Calculations on calcium magnesium silicide (space group Pnma, no. 62) with r²SCAN yield a band gap pressure coefficient of -16.1 meV/GPa, a calculated bandgap volume deformation potential αV of 0.85 eV, a calculated direct-gap volume deformation potential aV of 1.83 eV and a hydrostatic bulk modulus of 53.2 GPa.

Calculations on KBaPO4 (space group Pnma) with r²SCAN yield a band gap pressure coefficient of 101 meV/GPa, a calculated bandgap volume deformation potential αV of -6.15 eV, a calculated direct-gap volume deformation potential aV of -6.06 eV and a hydrostatic bulk modulus of 61.0 GPa.